{"formula": "amorphous Ge₄₁Te₅₉", "xc": "r2SCAN+rVV10", "remark": "a learned potential made the glass", "S_vib(300 K) [k_B per atom]": 5.58, "zero-point energy [meV atom⁻¹]": 20.4}
{"formula": "Hf₂ZrNi₂Pd₂Sb₄", "sg": "No. 6", "xc": "r2SCAN", "hull distance [meV atom⁻¹]": 130, "atomization energy per atom [eV per atom]": 4.80, "density of states at the Fermi level [per eV per atom]": 0.25, "band-structure Sommerfeld coefficient γ_band [mJ/(mol K²)]": 6.4, "D_calc [g/cc]": 9.64, "SOC-corrected formation energy [eV per atom]": -0.604}